Calculated properties

According to v2-sregTM, BaTa2Se6 (P-31m) (remark: doubtful) has an effective mass of electrons of 0.73 m_0.